Computed values

formula, space group, system, theory, phononic part of the thermal conductivity [W/m·K], phonon thermal conductivity of the isotopically pure crystal [W/m·K], lattice contribution to the thermal conductivity with 100 nm grains [W/m·K], lattice thermal diffusivity [mm²/s], ρc_v [MJ/(m³ K)], specific-heat-weighted anharmonic phonon linewidth in percent of frequency
MnAs2O4, #135, T/K = 600, r2SCAN+U, 2.0, 2.0, 1.8, 0.78, 2.55, 6.1